Calculated properties

| Compound | Symmetry | Theory | Intraband plasma frequency [eV] | Root mean square (RMS) electron velocity on the Fermi surface [×10⁵ m/s] | Product of resistivity and mean free path [×10⁻¹⁶ Ω m²] | Lowest Drude plasma frequency [eV] | Maximum Drude plasma frequency [eV] | Figure of merit ρλ along the optimal transport axis [×10⁻¹⁶ Ω m²] |
|---|---|---|---|---|---|---|---|---|
| ScRhInAl4 | P4/mmm, no. 123 | r²SCAN | 4.68 | 7.21 | 16.7 | 3.66 | 5.11 | 14.2 |
| HfNi15Al4 | P4/mmm, no. 123 | r²SCAN | 2.91 | 2.57 | 18.5 | 2.02 | 3.27 | 14.7 |
| K2MnU2Se6 | C2/m, no. 12 | r2SCAN+rVV10 | 0.54 | 1.21 | 222 | 0.04 | 0.86 | 88.7 |
| Hf3ZrZnGa11 | P4mm, no. 99 | r²SCAN | 4.49 | 7.56 | 20.1 | 3.17 | 5.03 | 16.1 |